Calculated properties

crystal	symmetry	theory	result
hexagonal Ba₂Zn₂SiSn	P6̄m2	PET-MAD-S 1.6 (machine-learned potential)	unit-cell volume 175.8 Å³; number of formula units Z 1
BaPdAl2O5	I212121	r²SCAN	unit-cell volume 1544 Å³; number of formula units Z 12
VCo2Sn	Fm-3m	GGA-PBE	unit-cell volume (Z = 4) 217.7 Å³
Na3Ce2PuTe6	C2/m	r2SCAN+rVV10	unit-cell volume (Z = 2) 795.4 Å³
orthorhombic Ti₃Zn	Pmm2	PET-OMat-S (machine-learned potential)	unit-cell volume 65.87 Å³; number of atoms in the cell 4; volume per atom 16.47 Å³
cubic Cs₂RbAsF₆	Fm3̄m	HSE	unit-cell volume 857.3 Å³; number of atoms in the cell 40
monoclinic In₄Al₄S₃Se₅	Pm	PBE+D3(BJ)	unit-cell volume 412.9 Å³; number of formula units Z 1
orthorhombic CsTh₂Te₆	Amm2	HSE	unit-cell volume (Z = 2) 693.9 Å³
tetragonal La₃AuCu₂	P4/mmm	HSE12	unit-cell volume (6 atoms) 155.7 Å³; volume per atom 25.95 Å³
tetragonal tantalum tetratelluride	P4/mcc	GGA-PBE	unit-cell volume 305.8 Å³; number of atoms in the cell 10; volume per atom 30.58 Å³
InAl5N6	P31m	LDA	unit-cell volume (12 atoms) 131.4 Å³
PbMgSSe	R3m	GGA-PBE	unit-cell volume (hexagonal axes, 12 atoms) 339.0 Å³